Simulation summary

## CaB2TeO6 (R-3, no. 148)
DFT-r2SCAN results
ab-plane hole mass: 3.8 mₑ
mh* along c: 4.1 mₑ

## C16H19NO3 (P-1, no. 2)
r²SCAN+rVV10 results
effective hole mass along a direction 12 degrees from the crystallographic b axis: 9.2 mₑ
effective hole mass along a direction 6° from the a axis: 48 mₑ

## GaNbF6 (R-3, no. 148)
DFT-r2SCAN results
ab-plane hole mass: 2.2 mₑ
mh* along c: 1.2 mₑ

## Cs2Sc2UTe6 (C2/m, no. 12)
r²SCAN+rVV10 results
m*h,a: 0.38 mₑ
mh* (∥ b): 0.85 mₑ
effective hole mass along the ab-plane normal: 26 mₑ

## K3AlSe3 (P21/c, no. 14)
r²SCAN+rVV10 results
hole band mass in a direction inclined at 17° to [001]: 2.2 mₑ
mh* (∥ b): 2.9 mₑ
effective hole mass along a direction tilted 17° from the normal to the b–c plane: 9.9 mₑ

## Rb3KTc2O8 (P-3m1)
DFT-r2SCAN results
ab-plane hole mass: 4.7 mₑ
mh* along c: 28 mₑ

## BiAuS2 (Cm, no. 8)
r²SCAN+rVV10 results
effective hole mass along a direction tilted 6° from the normal to the b–c plane: 0.33 mₑ
mh* (∥ b): 0.89 mₑ
hole band mass in a direction inclined at 6° to [001]: 1.5 mₑ

## NiHfF6 (R-3)
r²SCAN+U results
ab-plane hole mass: 25 mₑ
mh* along c: 13 mₑ

## Na4GaRh3S8 (R-3m, no. 166)
DFT-r2SCAN results
ab-plane hole mass: 1.4 mₑ
mh* along c: 2.5 mₑ

## NdBrCl2 (P21/m, no. 11)
r²SCAN+rVV10 results
effective hole mass along a direction tilted 15° from the normal to the b–c plane: 1.9 mₑ
mh* (∥ b): 3.0 mₑ
hole band mass in a direction inclined at 15° to [001]: 14 mₑ

## Sr2ZnGe2O7 (P-421m)
DFT-r2SCAN results
ab-plane hole mass: 7.3 mₑ
mh* along c: 7.9 mₑ

## NaUO(PO4) (C2/c, no. 15)
r²SCAN+U results
mh* (∥ b): 33 mₑ